| Formula | Space group | System | Functional | Remark | Result |
|---|---|---|---|---|---|
| Sc$_2$Sb/GaN(000$\bar{1}$) | - | - | r²SCAN | - | interface energy per unit area -0.09 J/m^2 |
| Sr$_3$Al$_2$P$_4$(110) surface | C2/c | AlP-terminated, with Sr beneath, from the bulk band edges | HSE | - | surface ionisation energy 4.07 eV |
| Bi$_3$Ga$_5$O$_{12}$ | P1 | - | r²SCAN | - | formation energy per atom -1.79 eV atom⁻¹ |
| SrBiO3 | P21/c | - | r²SCAN | - | slope of E$_g$ versus pressure 4.0 meV/GPa; calculated dE_g/d ln V -0.49 eV; calculated hydrostatic deformation potential of the lowest direct gap (dE/d ln V) -0.91 eV; incompressibility K 122 GPa |
| a-ZrO$_2$ with a crystalline Re$_3$Zr metal gate | - | - | r²SCAN | a learned potential made the glass; this method failed its lab check | effective work function of the metal on the dielectric 3.797 eV |
| P$_2$O$_3$F$_4$ | Pcca | - | r²SCAN+rVV10 shifted to the HSE06 gap | - | n$_a$(589 nm) 1.44; refractive index along the b axis at 589 nm 1.49; n$_c$(589 nm) 1.43 |
| Cs$_2$Ba(O$_2$)$_2$ | I$\bar{4}$2d | - | r²SCAN | - | m$_e$* in the ab plane 4.7 mₑ; electron effective mass along [001] 1.2 mₑ |
| Ba$_2$PbS$_3$ | P$\bar{3}$m1 | - | PBEsol+D3(BJ) | - | bulk modulus K 58 GPa |